Calculated properties

TiBaP2O8 (P-3m1, No. 164); r²SCAN (remark: doubtful); electron effective mass 1.29 electron masses
AuPt3Mg4 (P4/mmm, No. 123); r²SCAN; shear modulus 55.3 GPa; Young's modulus 144 GPa; Poisson ratio 0.30; density 11.5 g/cm³; hydrostatic bulk modulus 123 GPa; universal anisotropy index 0.97
ordered Mg0.75Zn0.25O (Pm-3m, No. 221); HSE06; computed least direct gap 5.33 eV
Sc3Al3WO12 (R3); HSE06; density 4.956 g/cm³; mean distance to the nearest neighbour 1.898 Å; lattice constant a 9.087 Å; lattice constant c 8.316 Å; mean distance from the Al site to its 6 nearest neighbours 2.020 Å